Simulation summary

[DFT (r2SCAN)] Hf3O in P6322, no. 182: incompressibility = 160 GPa